DFT results

| Crystal | Space group | Functional | Volume of the conventional unit cell (4 atoms) [Å³] |
|---|---|---|---|
| ordered HgS0.5Se0.5 | P3m1 | PBEsol | 108.3 |